Calculated properties

[DFT-HSE06] beta-Si3N4 (P6_3/m), Zr_Si defect (remark: some electrons of Zr_Si(-2) may be the host's own): (-1/-2) level relative to the valence band maximum = 5.14 eV, (-1/-2) level's depth below the conduction band minimum = 0.64 eV
[PBE0] α-Al2O3 (R-3c), (Y_Al–N_O) defect complex (remark: N_O–Y_Al(+4) may not be converged; the host may rearrange around N_O–Y_Al(+3); the host may rearrange around N_O–Y_Al(+4)): (+4/+3) level relative to the valence band maximum = 0.84 eV
[PBE0] monoclinic HfO2 (P21/c), S on O's site next to Si on Hf's site (remark: S_O–Si_Hf(+4) has rearranged away from the named sites; a level of S_O–Si_Hf may be missing): (+4/0) level relative to the valence band maximum = 2.52 eV